Simulation summary

Compound; Symmetry; Theory; Result
MoNbSSe₃; #156; rVV10; volume of the unit cell (6 atoms) 128.2 Å³
wurtzite CdO; P63mc; r2SCAN; volume of the unit cell (4 atoms) 65.88 Å³
Zr2CuAs4; P-4m2; HISS; "volume of the unit cell 128.3 Å³; number of formula units Z 1"
InMoTiC; #187; HSE06; volume of the unit cell (Z = 2) 115.6 Å³
Co; Fm-3m; AM05; "volume of the unit cell 41.53 Å³; number of atoms in the cell 4; volume per atom 10.38 Å³"
In₄AuCu₃AgPd₃; #156; SevenNet-0 (machine-learned potential); "volume of the unit cell 206.1 Å³; number of atoms in the cell 12; volume per atom 17.17 Å³"
YZnSi; I41md; HISS; "volume of the unit cell 235.9 Å³; number of formula units Z 4"
MgLa₂S₄; #122; r2SCAN; "volume of the unit cell 647.6 Å³; number of formula units Z 4"
copper diiodide; #123; LDA; volume of the unit cell (Z = 1) 110.3 Å³
AlBiAg₂Se₄; #12; r2SCAN; "volume of the unit cell (16 atoms) 358.7 Å³; volume per atom 22.42 Å³"
Cu3TaS2Te2; Cmm2; r2SCAN; volume of the unit cell (Z = 2) 376.6 Å³
Ge₃Si₃N₈; #6; PBE; "volume of the unit cell 163.6 Å³; number of formula units Z 1; volume per atom 11.69 Å³"